Simulation summary

CoSb2O6 (space group P-31m) / PBEsol, harmonic / top of the phonon spectrum by PBEsol: 637 cm⁻¹ / most imaginary phonon (negative, or 0 if there is none) by PBEsol: 0 cm⁻¹ / lowest optical phonon at Γ (negative if imaginary) by PBEsol: 104 cm⁻¹
NdAlGe (space group I41md) / PBEsol, harmonic / top of the phonon spectrum by PBEsol: 381 cm⁻¹ / most imaginary phonon (negative, or 0 if there is none) by PBEsol: 0 cm⁻¹ / lowest optical phonon at Γ (negative if imaginary) by PBEsol: 72 cm⁻¹ / mean frequency of Ge's vibrations by PBEsol: 159 cm⁻¹ / root-mean-square displacement of Ge along one axis at 298 K by PBEsol: 0.086 Å / root-mean-square displacement of Ge along one axis at 0 K by PBEsol: 0.0425 Å
hexagonal Dy1 Pd1 Sb1 (space group P6$_{3}$mc) / PBEsol, harmonic / top of the phonon spectrum by PBEsol: 182 cm⁻¹ / most imaginary phonon (negative, or 0 if there is none) by PBEsol: 0 cm⁻¹ / lowest optical phonon at Γ (negative if imaginary) by PBEsol: 79 cm⁻¹ / mean frequency of Sb's vibrations by PBEsol: 136 cm⁻¹ / root-mean-square displacement of Sb along one axis at 298 K by PBEsol: 0.076 Å / root-mean-square displacement of Sb along one axis at 0 K by PBEsol: 0.0345 Å